DFT results

DFT (r2SCAN) predicts that Pd20Te7 [R-3] has a ratio of the second-greatest to the greatest of the three principal plasma energies of 0.92, a share of sunlight that a flat surface absorbs of 42 %, a transmittance of daylight through a film 10 nm thick of 28 %, a plasmonic quality −ε1/ε2 at 633 nm of 0.13, a reflectance at 633 nm of 55 % and a contrast of the reflectance between polarisations at 633 nm of 5 points. DFT (r2SCAN) gives Fe6Al2C [P4/mmm] a ratio of the second-greatest to the greatest of the three principal plasma energies of 1, a share of sunlight that a flat surface absorbs of 46 %, a transmittance of daylight through a film 10 nm thick of 25 %, a plasmonic quality −ε1/ε2 at 633 nm of 0.00, a reflectance at 633 nm of 52 % and a contrast of the reflectance between polarisations at 633 nm of 3 points. DFT (r2SCAN) gives cubic Mg-Zr-Ir compound Mg2ZrIr [Fm-3m] a ratio of the second-greatest to the greatest of the three principal plasma energies of 1, a share of sunlight that a flat surface absorbs of 39 %, a transmittance of daylight through a film 10 nm thick of 36 %, a plasmonic quality −ε1/ε2 at 633 nm of 1.02, a reflectance at 633 nm of 75 % and a contrast of the reflectance between polarisations at 633 nm of 0 points.